DFT results

Compound & Symmetry & System & Functional & Remark & Result \\
\hline
BaFe2O4 & Cmc21 & at 600 K & r2SCAN+U & - & third-order anharmonic force in classically sampled thermal configurations as a percent of the harmonic force 27; 4ph percentage of the scattering rate of heat-carrying modes 15; coherences' conductivity κC as a percentage of total lattice thermal conductivity 35 \\
Hf6CO & P-31c & C 1s core level, reference: graphite, in space group 194 & r²SCAN & - & binding energy relative to the Fermi level 281.59 eV; XPS chemical shift -2.81 eV; initial-state contribution to the core-level shift -1.69 eV; relaxation contribution to the binding energy shift -1.12 eV \\
ZnF2(101) [P4_2/mnm] on a Nb2O5(100) [C2/c] substrate & - & - & r2SCAN+rVV10 & - & work of separation 1.99 J/m^2; minimum distance across the interface d_min 2.00 Å; interface dipole potential 0.00537 eV \\
InSe(0001) [P-6m2] with a ZrB2(0001) [P6/mmm] overlayer & - & - & r2SCAN+rVV10 with HSE06 band edges & this method failed a lab check: a barrier's change between two metals on one substrate & n-SBH 0.51 eV; p-SBH 0.59 eV \\
Ba2La2MgTi3O12 & #166 & - & r²SCAN & has imaginary modes; without LO-TO splitting & highest-frequency Γ mode without LO–TO splitting 796 cm-1 \\
NiGe(001) [Pnma] on a Cu2CdSnS4(001) [I-42m] substrate & - & - & r2SCAN+rVV10 & this method failed a lab check: work of separation & work of separation 0.969 J/m^2 \\
Ba3Ga2As4 & #12 & - & r2SCAN+rVV10 & - & solar absorptance at zero transmittance 64 %; T_vis of a 10 nm film 38 %; width of the hyperbolic frequency range 0.00 eV; ⟨ε2^inter⟩ (800–2500 nm) 2.0 \\
In8As7Sb & P-4m2 & - & GGA-PBEsol & - & formation enthalpy -0.17 eV per atom \\